First-principles data

PET-OMat-S (machine-learned potential) gives MoCrN2 (P3m1) a volume of the conventional unit cell (Z = 1) of 44.63 Å³.